First-principles data

When Cl on Te's site next to a vacancy of Zn in ZnTe in F-43m is calculated with HSE06, the binding energy Eb (positive if bound) for Fermi level at the valence band maximum is 0.71 eV, the binding energy Eb (positive if bound) for Fermi level in the middle of the gap is 1.19 eV and the binding energy Eb (positive if bound) for neutral defects is 2.88 eV. When V_{F}-V_{F} in CaF2 in Fm-3m, no. 225 is calculated with HSE06, the binding energy Eb (positive if bound) for Fermi level at the host's own trapped hole's level is -0.88 eV, the binding energy Eb (positive if bound) for Fermi level in the middle of the gap is -0.88 eV, the binding energy Eb (positive if bound) for Fermi level at the conduction band minimum is -0.46 eV and the binding energy Eb (positive if bound) for neutral defects is 0.42 eV. When Cu_{Zn}-Cl_{O} in B4 ZnO is calculated with HSE06, the binding energy Eb (positive if bound) for Fermi level at the valence band maximum is 0.14 eV, the binding energy Eb (positive if bound) for Fermi level in the middle of the gap is 0.34 eV, the binding energy Eb (positive if bound) for Fermi level at the conduction band minimum is 0.81 eV and the binding energy Eb (positive if bound) for neutral defects is 0.81 eV. We ran HSE06 on Sn_{In}-Si_{Ga} in InGaZnO4 in P2/m, no. 10 (an ordered alloy) and found that its binding energy Eb (positive if bound) for Fermi level at the valence band maximum is -0.38 eV, its binding energy Eb (positive if bound) for Fermi level in the middle of the gap is -0.38 eV, its binding energy Eb (positive if bound) for Fermi level at the conduction band minimum is -0.38 eV and its binding energy Eb (positive if bound) for neutral defects is -0.38 eV. We ran HSE06 on C on O's site next to Ta on Zr's site in monoclinic ZrO2 in P21/c and found that its binding energy Eb (positive if bound) for (C_{O}-Ta_{Zr})′ formed from C_{O}′′ + Ta_{Zr}• is 1.05 eV. We ran r²SCAN on Zn_{In}-Zn_{In} in ZB InP and found that its binding energy Eb (positive if bound) for (Zn_{In}-Zn_{In})′′ formed from Zn_{In}′ + Zn_{In}′ is -0.30 eV. We ran r²SCAN on H_{i}-O_{N} in beta-Si3N4 (remark: the host may rearrange around O_N–H_i(-4); some electrons of O_N–H_i(-4) may be the host's own; O_N–H_i(-4) may not be converged; the host may rearrange around O_N(-3); some electrons of O_N(-3) may be the host's own) and found that its binding energy Eb (positive if bound) for (O_{N}-H_{i})′′′′ formed from O_{N}′′′ + H_{i}′ is -0.61 eV. When Ga_{Al}-F_{O} in θ-Al2O3 in C2/m, no. 12 is calculated with HSE06, the binding energy Eb (positive if bound) for Fermi level at the valence band maximum is -0.03 eV, the binding energy Eb (positive if bound) for Fermi level in the middle of the gap is -0.03 eV, the binding energy Eb (positive if bound) for Fermi level at the conduction band minimum is 1.75 eV and the binding energy Eb (positive if bound) for neutral defects is 0.88 eV. When As on Si's site next to a vacancy of Si in alpha-quartz SiO2 in P3221 is calculated with HSE06 (remark: As_Si–v_Si(+1) may not be converged), the binding energy Eb (positive if bound) for Fermi level at the valence band maximum is 0.88 eV. We ran HSE06 on Ga on Hf's site next to Sc on Hf's site in HfZrO4 in Pc (an ordered alloy) (remark: Ga_Hf–Sc_Hf(-4) can rearrange into a lower defect; some electrons of Ga_Hf–Sc_Hf(-4) may be the host's own; the host may rearrange around Ga_Hf–Sc_Hf(-4); some electrons of Ga_Hf(-3) may be the host's own; the host may rearrange around Ga_Hf(-3)) and found that its binding energy Eb (positive if bound) for Fermi level at the conduction band minimum is -0.32 eV. When V_{O}-V_{O} in rhombohedral LaAlO3 in R-3c, no. 167 is calculated with PBE0, the binding energy Eb (positive if bound) for (V_{O}-V_{O})•••• formed from V_{O}•• + V_{O}•• is -0.20 eV, the binding energy Eb (positive if bound) for (V_{O}-V_{O})•• formed from V_{O}• + V_{O}• is 0.06 eV, the binding energy Eb (positive if bound) for (V_{O}-V_{O})• formed from V_{O}× + V_{O}• is 0.32 eV and the binding energy Eb (positive if bound) for (V_{O}-V_{O})× formed from V_{O}× + V_{O}× is 0.29 eV. When O_{i}-Sn_{Hf} in monoclinic HfO2 is calculated with HSE06 (remark: the host may rearrange around Sn_Hf–O_i(-4)), the binding energy Eb (positive if bound) for (Sn_{Hf}-O_{i})′′′′ formed from Sn_{Hf}′′ + O_{i}′′ is -0.13 eV. When B on Be's site next to B on Be's site in wurtzite BeO in P63mc is calculated with r²SCAN (remark: the host may rearrange around B_Be–B_Be(-4); B_Be–B_Be(-4) may not be converged), the binding energy Eb (positive if bound) for (B_{Be}-B_{Be})′′′′ formed from B_{Be}′′′ + B_{Be}′ is 2.69 eV. When V_{Si}-V_{O} in sinoite (Si2N2O) is calculated with HSE06 (remark: the host may rearrange around v_Si(-2); v_Si can rearrange into a lower defect), the binding energy Eb (positive if bound) for Fermi level in the middle of the gap is 2.97 eV. When Ge on Y's site next to a vacancy of O in cubic Y2O3 in Ia-3 is calculated with PBE0, the binding energy Eb (positive if bound) for (Ge_{Y}-V_{O})••• formed from Ge_{Y}• + V_{O}•• is 0.62 eV, the binding energy Eb (positive if bound) for (Ge_{Y}-V_{O})• formed from Ge_{Y}• + V_{O}× is 2.41 eV and the binding energy Eb (positive if bound) for (Ge_{Y}-V_{O})′ formed from Ge_{Y}′ + V_{O}× is 1.07 eV. When Y_{Al}-Ti_{Al} in wurtzite AlN in P63mc, no. 186 is calculated with PBE0, the binding energy Eb (positive if bound) for (Ti_{Al}-Y_{Al})• formed from Ti_{Al}• + Y_{Al}× is 0.12 eV, the binding energy Eb (positive if bound) for (Ti_{Al}-Y_{Al})× formed from Ti_{Al}× + Y_{Al}× is 0.14 eV and the binding energy Eb (positive if bound) for (Ti_{Al}-Y_{Al})′ formed from Ti_{Al}′ + Y_{Al}× is 0.22 eV. When N_{O}-La_{Zr} in zircon (ZrSiO4) is calculated with HSE06 (remark: La_Zr–N_O(+4) may not be converged; the host may rearrange around La_Zr–N_O(+4); N_O(+5) can rearrange into a lower defect; N_O(+5) may not be converged; the host may rearrange around N_O(+5)), the binding energy Eb (positive if bound) for (La_{Zr}-N_{O})•••• formed from La_{Zr}′ + N_{O}••••• is 1.26 eV. We ran HSE06 on Be_{Ga}-B_{Ga} in zinc-blende GaAs in F-43m, no. 216 and found that its binding energy Eb (positive if bound) for Fermi level at the valence band maximum is -0.05 eV, its binding energy Eb (positive if bound) for Fermi level in the middle of the gap is -0.05 eV, its binding energy Eb (positive if bound) for Fermi level at the conduction band minimum is -0.05 eV and its binding energy Eb (positive if bound) for neutral defects is -0.05 eV. When S_{Si}-B_{Si} in diamond cubic Si is calculated with HSE06, the binding energy Eb (positive if bound) for Fermi level at the valence band maximum is 0.70 eV, the binding energy Eb (positive if bound) for Fermi level in the middle of the gap is 0.67 eV, the binding energy Eb (positive if bound) for Fermi level at the conduction band minimum is 0.16 eV and the binding energy Eb (positive if bound) for neutral defects is 1.30 eV. When F_{i}-Li_{Ga} in wurtzite GaN is calculated with r²SCAN (remark: Li_Ga–F_i can rearrange into a lower defect; F_i can rearrange into a lower defect), the binding energy Eb (positive if bound) for (Li_{Ga}-F_{i})′ formed from Li_{Ga}′ + F_{i}× is 1.81 eV, the binding energy Eb (positive if bound) for (Li_{Ga}-F_{i})′′ formed from Li_{Ga}′ + F_{i}′ is 0.57 eV and the binding energy Eb (positive if bound) for (Li_{Ga}-F_{i})′′′ formed from Li_{Ga}′′ + F_{i}′ is -0.56 eV. When Zr_{Ga}-Si_{Ga} in beta-Ga2O3 in C2/m, no. 12 is calculated with HSE06, the binding energy Eb (positive if bound) for Fermi level at the host's own trapped hole's level is -0.22 eV, the binding energy Eb (positive if bound) for Fermi level in the middle of the gap is -0.22 eV, the binding energy Eb (positive if bound) for Fermi level at the conduction band minimum is -0.22 eV and the binding energy Eb (positive if bound) for neutral defects is -0.22 eV. When Nb_{Ti}-Mg_{Ti} in rutile TiO2 in P42/mnm, no. 136 is calculated with HSE06 (remark: sensitive to the host's soft mode), the binding energy Eb (positive if bound) for (Mg_{Ti}-Nb_{Ti})′ formed from Mg_{Ti}′′ + Nb_{Ti}• is 0.05 eV. We ran r²SCAN on V_{O}-As_{Ge} in tetragonal GeO2 and found that its binding energy Eb (positive if bound) for (As_{Ge}-V_{O})••• formed from As_{Ge}• + V_{O}•• is -0.78 eV, its binding energy Eb (positive if bound) for (As_{Ge}-V_{O})• formed from As_{Ge}• + V_{O}× is 1.39 eV and its binding energy Eb (positive if bound) for (As_{Ge}-V_{O})′ formed from As_{Ge}′ + V_{O}× is 1.45 eV. We ran HSE06 on Hf on In's site next to a vacancy of O in bixbyite In2O3 in Ia-3 and found that its binding energy Eb (positive if bound) for Fermi level at the host's own trapped hole's level is -1.02 eV, its binding energy Eb (positive if bound) for Fermi level in the middle of the gap is -1.02 eV, its binding energy Eb (positive if bound) for Fermi level at the conduction band minimum is -0.59 eV and its binding energy Eb (positive if bound) for neutral defects is -0.59 eV.